xenotime-type LuPO4 was studied in r2SCAN meta-GGA, where its root-mean-square displacement of Lu along one axis at 0 K equals 0.028 Å, its root-mean-square displacement of P along one axis at 0 K equals 0.037 Å and its root-mean-square displacement of O along one axis at 0 K equals 0.054 Å.